Q: What does r2SCAN+SOC give for a (100)-oriented YPd<sub>2</sub>Ge<sub>2</sub> surface (I4/mmm, No. 139) (6.3 Å film)?
A: The surface energy is 1.45 J m⁻².

Task: estimate the r2SCAN+rVV10 result for a (001)-oriented Ag<sub>2</sub>Mo<sub>4</sub>S<sub>9</sub> surface (P2<sub>1</sub>, No. 4).
Answer: surface energy 0.19 J m⁻²

Q: What does r2SCAN+rVV10 give for a (0001)-oriented 2H-molybdenum ditelluride surface (P6<sub>3</sub>/mmc, No. 194)?
A: The surface energy is 0.19 J m⁻².

Task: estimate the HSE06 result for a (0001)-oriented Pt<sub>6</sub>Zn<sub>8</sub>Al surface (R-3, No. 148) (10.3 Å film) (remark: doubtful: it includes the strain energy of another functional's geometry).
Answer: surface energy 1.17 J m⁻²

Q: What does r2SCAN give for a (100)-oriented CuIn<sub>2</sub>AsS<sub>2</sub> surface (I-4m2, No. 119) (8.1 Å film)?
A: The surface energy is 0.51 J m⁻².

Q: What does r2SCAN+rVV10 give for the (110) surface of Ta3WMo2 (P4/mmm) (6.8 Å film)?
A: The surface energy is 3.38 J m⁻².

Q: What does PBEsol give for the (110) surface of niobium nitride (NbN) (I4<sub>1</sub>md, No. 109) (5.1 Å film)?
A: The surface energy is 3.10 J m⁻².

Q: What does r2SCAN give for a (011)-oriented orthorhombic indium vanadate surface (top layer 2 O, then 2 O and V)?
A: The surface energy is 0.76 J m⁻².

Task: estimate the HSE06 result for a (010)-oriented MnBiSe<sub>2</sub>Br surface (Pnma, No. 62) (8.0 Å film) (remark: not the ground state).
Answer: surface energy 0.29 J m⁻²

Q: What does r2SCAN give for the (101) surface of Cu2Ga2Se3S (C2)?
A: The surface energy is 0.50 J m⁻².

Q: What does PBEsol give for the (100) surface of Sc4MgMn (F-43m) (no spin)?
A: The surface energy is 1.23 J m⁻².

Q: What does r2SCAN give for a (001)-oriented Pd<sub>6</sub>P surface (P2<sub>1</sub>/c, No. 14)?
A: The surface energy is 1.55 J m⁻².

Q: What does r2SCAN give for a (100)-oriented SrTm<sub>2</sub>O<sub>4</sub> surface (Pnma, No. 62) (top layer half a layer of Sr, then O)?
A: The surface energy is 1.26 J m⁻².

Q: What does r2SCAN give for a (015)-oriented Ir<sub>2</sub>Pd surface (Immm, No. 71)?
A: The surface energy is 2.23 J m⁻².

Q: What does r2SCAN give for a (010)-oriented Ba<sub>2</sub>VN<sub>3</sub> surface (Cmce, No. 64) (top layer Ba, then N)?
A: The surface energy is 0.50 J m⁻².

Task: estimate the r2SCAN+rVV10 result for a (11-1)-oriented RuSbS surface (P2<sub>1</sub>/c, No. 14).
Answer: surface energy 1.51 J m⁻²

Q: What does r2SCAN+rVV10 give for the (41-50) surface of silver cyanide (AgCN) (R3m, No. 160)?
A: The surface energy is 0.17 J m⁻².

Task: estimate the r2SCAN result for the (104) surface of SrAu2Al2 (P4/nmm).
Answer: surface energy 0.98 J m⁻²

Q: What does r2SCAN+rVV10 give for a (105)-oriented anti-ThCr2Si2-type La<sub>2</sub>BiO<sub>2</sub> surface (remark: perhaps lowered by a distortion)?
A: The surface energy is 0.98 J m⁻².

Task: estimate the r2SCAN+rVV10 result for a (113)-oriented Ag<sub>2</sub>ZnSnTe<sub>2</sub>S<sub>2</sub> surface (Fmm2, No. 42).
Answer: surface energy 0.43 J m⁻²

Q: What does PBEsol give for a (110)-oriented Ga<sub>4</sub>SiO<sub>8</sub> surface (C2/m, No. 12) (8.5 Å film)?
A: The surface energy is 1.28 J m⁻².

Task: estimate the r2SCAN result for a (10-10)-oriented Ta<sub>2</sub>V<sub>3</sub>Si surface (P6<sub>3</sub>/mmc, No. 194) (top layer half a layer of Si, then 2 V).
Answer: surface energy 2.64 J m⁻²

Q: What does r2SCAN give for a (100)-oriented MgBe<sub>2</sub>O<sub>3</sub> surface (Imm2, No. 44)?
A: The surface energy is 1.15 J m⁻².

Task: estimate the r2SCAN+rVV10 result for the (011) surface of C6H3B3F9K3 (P-1) (ending in F over F, half a plane of K, BF, H and F).
Answer: surface energy 0.33 J m⁻²

Q: What does r2SCAN give for the (010) surface of Rh<sub>16</sub>W<sub>7</sub>O<sub>42</sub>(SO<sub>6</sub>) (Fmmm, No. 69)?
A: The surface energy is 1.18 J m⁻².

Task: estimate the r2SCAN result for a (111)-oriented lanthanum hafnate pyrochlore surface.
Answer: surface energy 1.20 J m⁻²

Task: estimate the r2SCAN result for a (111)-oriented Li<sub>2</sub>SiP<sub>2</sub> surface (Fdd2, No. 43).
Answer: surface energy 0.77 J m⁻²

Task: estimate the PBEsol result for a (110)-oriented CaCu<sub>4</sub>In surface (F-43m, No. 216).
Answer: surface energy 1.34 J m⁻²

Task: estimate the r2SCAN result for a (0001)-oriented Ga<sub>5</sub>Ti<sub>6</sub>O<sub>16</sub> surface (R-3m, No. 166).
Answer: surface energy 0.40 J m⁻²

Q: What does r2SCAN give for the (010) surface of Co3MnO8 (Cmmm)?
A: The surface energy is 1.15 J m⁻².

Task: estimate the r2SCAN result for a (111)-oriented Ag<sub>4</sub>(SO<sub>4</sub>)Te surface (P2<sub>1</sub>3, No. 198) (remark: may be polar).
Answer: surface energy 0.50 J m⁻²

Task: estimate the r2SCAN result for a (011)-oriented ScFe<sub>2</sub>Si<sub>2</sub> surface (Pbcm, No. 57).
Answer: surface energy 1.89 J m⁻²